r2SCAN+rVV10 predicts that the francium osmium chloride Fr2OsCl6 (space group #225) has an electron effective mass of 11.00 m_e. r2SCAN+rVV10 predicts that the tungsten molybdenum sulfide WMo2S6 (space group #156) has an electron effective mass of 0.74 m_e. r2SCAN meta-GGA gives the barium silver fluoride BaAgF4 (space group #15) an electron effective mass of 20.00 m_e. r2SCAN+D3(BJ) gives Cs2CaH2F2 (space group #139) an electron effective mass of 0.61 m_e.